We ran r²SCAN on intermetallic Ta<sub>4</sub>CoNi in Cccm and found that its D<sub>calc</sub> is 15.12 g cm⁻³, its average nearest-neighbor distance is 2.557 Å, its length of lattice vector a is 4.907 Å, its lattice parameter b is 8.689 Å and its cell parameter along the c axis is 8.671 Å.
We ran r²SCAN on intermetallic TiTa<sub>2</sub>Ru in I4/mmm and found that its Im ε<sub>inter</sub> at ħω = 3 eV is 19 and its Im ε<sub>inter</sub> at ħω = 5 eV is 16.
We ran r²SCAN on the (203) face of Ti<sub>9</sub>N<sub>7</sub> (titanium nitride) in C2/m and found that its surface energy γ is 1.72 J/m².
We ran r2SCAN+rVV10 on ZnRu<sub>2</sub>(NH<sub>3</sub>)<sub>6</sub>Br<sub>7</sub> in P2<sub>1</sub>/m and found that its convex hull distance ΔE<sub>hull</sub> is 28 meV per atom, its energy of cohesion is 3.38 eV atom⁻¹ and its D<sub>calc</sub> is 3.38 g cm⁻³.
We ran HSE on BaCdOTe in P6<sub>3</sub>mc and found that its calculated minimum direct band gap is 2.58 eV, its calculated SOC-corrected band gap is 2.30 eV and its calculated SOC-corrected minimum direct gap is 2.30 eV.
When NaLi<sub>3</sub>(NH<sub>2</sub>)<sub>4</sub> in I-4 is calculated with r²SCAN, the ⟨V<sub>Bader</sub>⟩(Na) is 9.9 Å^3, the ⟨V<sub>Bader</sub>⟩(Li) is 3.2 Å^3, the ⟨V<sub>Bader</sub>⟩(N) is 20.4 Å^3 and the ⟨V<sub>Bader</sub>⟩(H) is 5.2 Å^3.
We ran r2SCAN+U on CrGeSbO<sub>6</sub> in P4<sub>2</sub>nm (at T = 300 K) and found that its phonon frequency below which 50% of the heat is carried for a grain size of 100 nm is 136 cm⁻¹ and its phonon frequency below which 90% of the heat is carried for a grain size of 100 nm is 305 cm⁻¹.
We ran r²SCAN on Mo<sub>3</sub>B<sub>2</sub> (molybdenum boride) in P4/mbm and found that its D<sub>calc</sub> is 9.05 g cm⁻³, its E<sub>compound</sub> − E<sub>competing</sub> phases is 21 meV per atom, its energy of cohesion is 6.25 eV atom⁻¹ and its N(E<sub>F</sub>) is 0.47 per eV per atom. In experiments on Mo3B2 (P4/mbm), the density is 9 g/cm³ (tetragonal).